According to Boltzmann equation in the hybrid HSE06, monoclinic wolframite ScNbO4 (temperature: 300) has an average κL at 300 K (HSE06, BTE) of 8.51 W/m-K, a lattice contribution to the thermal conductivity at 300 K, minimized over direction (Boltzmann equation, HSE06 hybrid functional) of 5.90 W/m-K, a lattice thermal conductivity anisotropy ratio κ_max/κ_min at 300 K (BTE, HSE06) of 1.84, a HSE06 mean relative line width of the phonon modes at 300 K from the Peierls-Boltzmann equation of 1.84 % and a proportion of lattice thermal conductivity due to interband phonon tunnelling at 300 K (Boltzmann transport, HSE06) of 5.97 %.